Compound; Symmetry; System; Functional; Result
NaAuSe; P63/mmc; -; PET-MAD-S 1.6 (machine-learned potential); "elastic tensor component C44 7.30 GPa; ν (Hill average) 0.366; longitudinal sound velocity vl (polycrystalline) 2.816 km s⁻¹; transverse sound velocity vt of the polycrystalline aggregate 1.295 km s⁻¹; elastic-constant Debye temperature TD 152.7 K"
In2Cd2AuRh; P4/mmm; 2 + 2 superlattice; PET-MAD-S 1.6 (machine-learned potential); "elastic tensor component C44 11.80 GPa; ν (Hill average) 0.424; longitudinal sound velocity vl (polycrystalline) 3.147 km s⁻¹; transverse sound velocity vt of the polycrystalline aggregate 1.145 km s⁻¹; elastic-constant Debye temperature TD 137.2 K"
LiMgCuSn; F-43m; -; DFT (LDA); "elastic tensor component C44 59.35 GPa; ν (Hill average) 0.287; longitudinal sound velocity vl (polycrystalline) 4.560 km s⁻¹; transverse sound velocity vt of the polycrystalline aggregate 2.492 km s⁻¹; elastic-constant Debye temperature TD 330.8 K"
Tl2SrSb2; R-3m; -; PET-OMat-S (machine-learned potential); "elastic tensor component C44 13.85 GPa; ν (Hill average) 0.278; longitudinal sound velocity vl (polycrystalline) 2.656 km s⁻¹; transverse sound velocity vt of the polycrystalline aggregate 1.473 km s⁻¹; elastic-constant Debye temperature TD 146.6 K"
Sn2In3Cu4Sb; P3m1; -; SevenNet-l3i5 (machine-learned potential); "elastic tensor component C44 18.27 GPa; ν (Hill average) 0.385; longitudinal sound velocity vl (polycrystalline) 3.343 km s⁻¹; transverse sound velocity vt of the polycrystalline aggregate 1.448 km s⁻¹; elastic-constant Debye temperature TD 176.0 K"
Zr2TiNb2N5; R3m; -; MACE-MPA-0 (machine-learned potential); "elastic tensor component C44 146.8 GPa; ν (Hill average) 0.330; longitudinal sound velocity vl (polycrystalline) 7.566 km s⁻¹; transverse sound velocity vt of the polycrystalline aggregate 3.809 km s⁻¹; elastic-constant Debye temperature TD 568.4 K"
SnCoCd2; P63/mmc; -; MACE-MPA-0 (machine-learned potential); "elastic tensor component C44 34.53 GPa; ν (Hill average) 0.325; longitudinal sound velocity vl (polycrystalline) 3.736 km s⁻¹; transverse sound velocity vt of the polycrystalline aggregate 1.904 km s⁻¹; elastic-constant Debye temperature TD 238.0 K"
ordered Ga0.5Al2.5N2P; P3m1; -; PET-OMAD-S (machine-learned potential); "elastic tensor component C44 63.13 GPa; ν (Hill average) 0.293; estimated Vickers hardness (empirical correlation) 9.963 GPa; longitudinal sound velocity vl (polycrystalline) 8.178 km s⁻¹; transverse sound velocity vt of the polycrystalline aggregate 4.426 km s⁻¹; elastic-constant Debye temperature TD 621.4 K"
Hg2Cd4SeTe5; P3m1; -; DFT-PBEsol; "elastic tensor component C44 11.93 GPa; ν (Hill average) 0.355; longitudinal sound velocity vl (polycrystalline) 3.061 km s⁻¹; transverse sound velocity vt of the polycrystalline aggregate 1.451 km s⁻¹; elastic-constant Debye temperature TD 150.9 K"
ordered Hf0.5Ti0.5Mn2; F-43m; -; DFT-PBEsol; "elastic tensor component C44 70.38 GPa; largest local magnetic moment (spin contribution) 0.677 μB; ν (Hill average) 0.367; longitudinal sound velocity vl (polycrystalline) 5.625 km s⁻¹; transverse sound velocity vt of the polycrystalline aggregate 2.582 km s⁻¹; elastic-constant Debye temperature TD 369.0 K"
MgPbSe2; P4/mmm; -; PET-OMat-S (machine-learned potential); "elastic tensor component C44 21.21 GPa; ν (Hill average) 0.267; longitudinal sound velocity vl (polycrystalline) 3.883 km s⁻¹; transverse sound velocity vt of the polycrystalline aggregate 2.190 km s⁻¹; elastic-constant Debye temperature TD 244.3 K"
AuK2; P6/mmm; on the lattice of K2Cu; DFT-r2SCAN; elastic tensor component C44 1.00 GPa
ScTiRh; P-62m; -; PET-OMAD-S (machine-learned potential); "elastic tensor component C44 38.30 GPa; ν (Hill average) 0.385; longitudinal sound velocity vl (polycrystalline) 5.054 km s⁻¹; transverse sound velocity vt of the polycrystalline aggregate 2.182 km s⁻¹; elastic-constant Debye temperature TD 282.8 K"
BiYSe; P4/nmm; -; DFT-PBEsol; "elastic tensor component C44 26.33 GPa; ν (Hill average) 0.273; longitudinal sound velocity vl (polycrystalline) 3.857 km s⁻¹; transverse sound velocity vt of the polycrystalline aggregate 2.156 km s⁻¹; elastic-constant Debye temperature TD 240.9 K"
Pt4Ni3Fe; I4/mmm; -; SevenNet-l3i5 (machine-learned potential); "elastic tensor component C44 117.3 GPa; ν (Hill average) 0.344; longitudinal sound velocity vl (polycrystalline) 4.851 km s⁻¹; transverse sound velocity vt of the polycrystalline aggregate 2.364 km s⁻¹; elastic-constant Debye temperature TD 331.3 K"
FeCuSb; P4/nmm; -; PET-OMat-S (machine-learned potential); "elastic tensor component C44 47.38 GPa; ν (Hill average) 0.298; longitudinal sound velocity vl (polycrystalline) 4.233 km s⁻¹; transverse sound velocity vt of the polycrystalline aggregate 2.271 km s⁻¹; elastic-constant Debye temperature TD 299.7 K"
Al3AuRh2Zr3; P-62m; -; PET-MAD-S 1.6 (machine-learned potential); "elastic tensor component C44 90.07 GPa; ν (Hill average) 0.313; longitudinal sound velocity vl (polycrystalline) 5.346 km s⁻¹; transverse sound velocity vt of the polycrystalline aggregate 2.791 km s⁻¹; elastic-constant Debye temperature TD 357.3 K"
IrCr5; P4/mmm; -; MACE-MPA-0 (machine-learned potential); "elastic tensor component C44 113.9 GPa; ν (Hill average) 0.281; longitudinal sound velocity vl (polycrystalline) 5.813 km s⁻¹; transverse sound velocity vt of the polycrystalline aggregate 3.209 km s⁻¹; elastic-constant Debye temperature TD 459.5 K"
AuLiPd6Pt4; I4/mmm; -; MACE-MPA-0 (machine-learned potential); "elastic tensor component C44 70.95 GPa; ν (Hill average) 0.348; longitudinal sound velocity vl (polycrystalline) 4.000 km s⁻¹; transverse sound velocity vt of the polycrystalline aggregate 1.929 km s⁻¹; elastic-constant Debye temperature TD 259.0 K"
Ag5Pt3; R-3m; -; PET-MAD-S 1.6 (machine-learned potential); "elastic tensor component C44 26.95 GPa; ν (Hill average) 0.364; longitudinal sound velocity vl (polycrystalline) 3.656 km s⁻¹; transverse sound velocity vt of the polycrystalline aggregate 1.692 km s⁻¹; elastic-constant Debye temperature TD 223.5 K"
ordered Cd0.8Hg0.2Se; I-4; -; Stillinger-Weber (force field); "elastic tensor component C44 32.96 GPa; ν (Hill average) 0.273; longitudinal sound velocity vl (polycrystalline) 3.817 km s⁻¹; transverse sound velocity vt of the polycrystalline aggregate 2.133 km s⁻¹; elastic-constant Debye temperature TD 233.4 K"
CsGeSbI6; P312; -; MACE-MPA-0 (machine-learned potential); "elastic tensor component C44 2.99 GPa; ν (Hill average) 0.342; longitudinal sound velocity vl (polycrystalline) 1.802 km s⁻¹; transverse sound velocity vt of the polycrystalline aggregate 0.884 km s⁻¹; elastic-constant Debye temperature TD 78.88 K"
Ni2ZrSi3; I4/mmm; -; MACE-MPA-0 (machine-learned potential); "elastic tensor component C44 93.43 GPa; ν (Hill average) 0.258; longitudinal sound velocity vl (polycrystalline) 6.678 km s⁻¹; transverse sound velocity vt of the polycrystalline aggregate 3.812 km s⁻¹; elastic-constant Debye temperature TD 518.2 K"